{"compound": "amorphous C46N30Si24 at 2.791 g/cm³", "method": "r²SCAN+rVV10", "remark": "a learned potential made the glass", "phonon contribution to the entropy at 300 K [k_B per atom]": 0.957, "zero point energy E_ZP [meV atom⁻¹]": 134}
{"compound": "tin silicon oxide glass (Sn0.78Si0.22O2)", "method": "r²SCAN+rVV10", "remark": "a learned potential made the glass", "phonon contribution to the entropy at 300 K [k_B per atom]": 2.21, "zero point energy E_ZP [meV atom⁻¹]": 76.5}
{"compound": "B0.536N0.464:H glass (31 at.% H, mass density 2.405 g cm⁻³)", "method": "r²SCAN+rVV10", "remark": "a learned potential made the glass; the glass is under strong stress", "phonon contribution to the entropy at 300 K [k_B per atom]": 0.609, "zero point energy E_ZP [meV atom⁻¹]": 196}
{"compound": "Al-Si-O-N glass (cation ratio Al:Si = 68:32, N/(N+O) = 0.31)", "method": "r²SCAN+rVV10", "remark": "a learned potential made the glass", "phonon contribution to the entropy at 300 K [k_B per atom]": 1.48, "zero point energy E_ZP [meV atom⁻¹]": 97.7}
{"compound": "scandium aluminum lanthanum oxide glass (Al/(Sc+Al+La) = 0.33, La/(Sc+Al+La) = 0.21)", "method": "r²SCAN+rVV10", "remark": "a learned potential made the glass", "phonon contribution to the entropy at 300 K [k_B per atom]": 2.16, "zero point energy E_ZP [meV atom⁻¹]": 72.2}
{"compound": "NbTiWSiOx glass (Nb:Ti:W:Si = 44:38:11:7)", "method": "r²SCAN+rVV10", "remark": "a learned potential made the glass", "phonon contribution to the entropy at 300 K [k_B per atom]": 2.23, "zero point energy E_ZP [meV atom⁻¹]": 75.4}
{"compound": "Ge–Te–Se glass (5 at.% Ge, 52 at.% Te and 43 at.% Se)", "method": "r²SCAN+rVV10", "remark": "a learned potential made the glass", "phonon contribution to the entropy at 300 K [k_B per atom]": 5.79, "zero point energy E_ZP [meV atom⁻¹]": 20.1}
{"compound": "Si-Al-O-N glass (cation ratio Si:Al = 72:28, N/(N+O) = 0.51)", "method": "r²SCAN+rVV10", "remark": "a learned potential made the glass", "phonon contribution to the entropy at 300 K [k_B per atom]": 1.40, "zero point energy E_ZP [meV atom⁻¹]": 105}
{"compound": "amorphous Sb41Te31Se28", "method": "r²SCAN+rVV10", "remark": "a learned potential made the glass", "phonon contribution to the entropy at 300 K [k_B per atom]": 5.80, "zero point energy E_ZP [meV atom⁻¹]": 18.8}
{"compound": "amorphous Zr33Ti30Hf23Al14 oxide", "method": "r²SCAN+rVV10", "remark": "a learned potential made the glass", "phonon contribution to the entropy at 300 K [k_B per atom]": 2.14, "zero point energy E_ZP [meV atom⁻¹]": 73.3}
{"compound": "SnInAlOx glass (Sn:In:Al = 68:21:11)", "method": "r²SCAN+rVV10", "remark": "a learned potential made the glass", "phonon contribution to the entropy at 300 K [k_B per atom]": 2.35, "zero point energy E_ZP [meV atom⁻¹]": 69.4}
{"compound": "zirconium titanium hafnium oxide glass (Ti/(Zr+Ti+Hf) = 0.25, Hf/(Zr+Ti+Hf) = 0.2)", "method": "r²SCAN+rVV10", "remark": "a learned potential made the glass", "phonon contribution to the entropy at 300 K [k_B per atom]": 2.23, "zero point energy E_ZP [meV atom⁻¹]": 69.9}
{"compound": "non-crystalline Co–Fe–B (45 at.% Co, 29 at.% Fe and 26 at.% B)", "method": "r2SCAN meta-GGA", "remark": "a learned potential made the glass", "phonon contribution to the entropy at 300 K [k_B per atom]": 2.84, "zero point energy E_ZP [meV atom⁻¹]": 52.4}
{"compound": "Hf-Lu-Si-O-N glass (cation ratio Hf:Lu:Si = 85:9:6, N/(N+O) = 0.5)", "method": "r²SCAN+rVV10", "remark": "a learned potential made the glass", "phonon contribution to the entropy at 300 K [k_B per atom]": 2.50, "zero point energy E_ZP [meV atom⁻¹]": 69.0}
{"compound": "non-crystalline FeNiB (atomic ratio Fe:Ni:B = 50:25:25)", "method": "r2SCAN meta-GGA", "remark": "a learned potential made the glass", "phonon contribution to the entropy at 300 K [k_B per atom]": 2.92, "zero point energy E_ZP [meV atom⁻¹]": 51.5}
{"compound": "ZnAlInOx glass (Zn:Al:In = 53:24:23)", "method": "r²SCAN+rVV10", "remark": "a learned potential made the glass", "phonon contribution to the entropy at 300 K [k_B per atom]": 2.53, "zero point energy E_ZP [meV atom⁻¹]": 66.6}
{"compound": "GePbAlOx glass (Ge:Pb:Al = 50:36:14)", "method": "r²SCAN+rVV10", "remark": "a learned potential made the glass", "phonon contribution to the entropy at 300 K [k_B per atom]": 2.83, "zero point energy E_ZP [meV atom⁻¹]": 68.7}
{"compound": "amorphous Al71Si16Ba8Sr5 oxide", "method": "r²SCAN+rVV10", "remark": "a learned potential made the glass", "phonon contribution to the entropy at 300 K [k_B per atom]": 1.85, "zero point energy E_ZP [meV atom⁻¹]": 88.9}
{"compound": "Si-Al-B-O-N glass (cation ratio Si:Al:B = 56:22:22, N/(N+O) = 0.22)", "method": "r²SCAN+rVV10", "remark": "a learned potential made the glass", "phonon contribution to the entropy at 300 K [k_B per atom]": 1.54, "zero point energy E_ZP [meV atom⁻¹]": 109}
{"compound": "Sb–Te glass (14 at.% Sb and 86 at.% Te)", "method": "r²SCAN+rVV10", "remark": "a learned potential made the glass", "phonon contribution to the entropy at 300 K [k_B per atom]": 6.25, "zero point energy E_ZP [meV atom⁻¹]": 15.8}
{"compound": "ZrPbOx glass (Zr:Pb = 70:30)", "method": "r²SCAN+rVV10", "remark": "a learned potential made the glass", "phonon contribution to the entropy at 300 K [k_B per atom]": 2.75, "zero point energy E_ZP [meV atom⁻¹]": 60.4}
{"compound": "Ge–Te–Se glass (17 at.% Ge, 45 at.% Te and 38 at.% Se)", "method": "r²SCAN+rVV10", "remark": "a learned potential made the glass", "phonon contribution to the entropy at 300 K [k_B per atom]": 5.48, "zero point energy E_ZP [meV atom⁻¹]": 22.7}
{"compound": "amorphous Si72H23N5 at 2.195 g/cm³", "method": "r²SCAN+rVV10", "remark": "a learned potential made the glass", "phonon contribution to the entropy at 300 K [k_B per atom]": 1.98, "zero point energy E_ZP [meV atom⁻¹]": 98.4}
{"compound": "Sb–Te–Se glass (33 at.% Sb, 35 at.% Te and 32 at.% Se)", "method": "r²SCAN+rVV10", "remark": "a learned potential made the glass", "phonon contribution to the entropy at 300 K [k_B per atom]": 5.80, "zero point energy E_ZP [meV atom⁻¹]": 18.9}